Calculated properties

MnRh2Pd6 [C2/m] was studied in PBEsol (remark: not the ground state), where its volume of the conventional unit cell (Z = 2) equals 254.6 Å³. Within MACE-MPA-0 (machine-learned potential), CrFe2Cu [I4/mmm] is found to have a volume of the unit cell (8 atoms) of 94.91 Å³. Within PBE+U, Sr2MnSeO6 [C2/m] is found to have a volume of the conventional unit cell (Z = 2) of 248.6 Å³. Within PBEsol, TiCdMg2 [P4/mmm] is found to have a cell volume V (Z = 1) of 76.83 Å³. Within r2SCAN, α-BaCu2Se2 is found to have a cell volume V (Z = 4) of 433.9 Å³. gadolinium oxycarbonate (Gd2O2(CO3)) [Cmcm] was studied in r2SCAN, where its unit-cell volume (32 atoms) equals 405.1 Å³ and its volume per atom equals 12.66 Å³. GeTiO3 [Pm-3m] was studied in MACE-MPA-0 (machine-learned potential), where its cell volume V (5 atoms) equals 58.85 Å³ and its volume per atom equals 11.77 Å³. Hf2NbC2 [R-3m] was studied in r2SCAN, where its volume of the conventional unit cell (hexagonal axes, Z = 3) equals 213.2 Å³. Within EAM (force field), Co3Pd [P4/mmm] is found to have a unit cell volume (Z = 1) of 48.89 Å³. IrPdSi2 [Pmn21] was studied in MACE-MPA-0 (machine-learned potential), where its unit-cell volume equals 117.3 Å³ and its number of formula units Z equals 2. LuScV2O8 [I-4] was studied in WC, where its conventional cell volume equals 258.0 Å³ and its number of formula units Z equals 2. AuS2Br [C2/m] was studied in r²SCAN+rVV10, where its unit cell volume equals 184.9 Å³ and its number of formula units Z equals 2. Within r2SCAN, TaRhSi [Pnma] is found to have a volume of the conventional unit cell (Z = 4) of 173.9 Å³ and a volume per atom of 14.49 Å³. K2CaF4 [Pbam] was studied in r²SCAN+rVV10, where its unit-cell volume equals 240.4 Å³ and its number of formula units Z equals 2. Ca23MgGe4O32 [Cmmm] was studied in HSE06, where its unit-cell volume (120 atoms) equals 1643 Å³. RbLi2Sb [Fm-3m] was studied in r²SCAN+rVV10, where its cell volume equals 400.2 Å³, its number of atoms in the cell equals 16 and its volume per atom equals 25.01 Å³. Within LDA, ZrRh2Cu [Fm-3m] is found to have a cell volume of 231.2 Å³ and a number of atoms in the cell of 16. Sn6Te5Se [Amm2] was studied in rev-vdW-DF2, where its unit cell volume (Z = 2) equals 744.2 Å³ and its volume per atom equals 31.01 Å³. Ag3NbS2Te2 [C2] was studied in r2SCAN, where its unit cell volume (16 atoms) equals 439.2 Å³. Within r2SCAN, NaTi9S16 [P-3m1] is found to have a cell volume V of 522.6 Å³ and a number of formula units Z of 1. CaPd2AsP3 [Imm2] was studied in PBEsol, where its unit cell volume (14 atoms) equals 272.5 Å³. WVS2Te2 [P3m1] was studied in PBE+D3(BJ), where its unit cell volume (Z = 1) equals 120.7 Å³ and its volume per atom equals 20.12 Å³. Within PBEsol, Ca2Pd3RhGe2P2 [C2] is found to have a unit cell volume of 343.3 Å³ and a number of formula units Z of 2. Within rVV10, HfW2O8 [P-3m1] (remark: doubtful: it relaxed to a cell whose proportions differ from the given one's by over 8%) is found to have a volume of the unit cell (Z = 1) of 176.6 Å³ and a volume per atom of 16.06 Å³.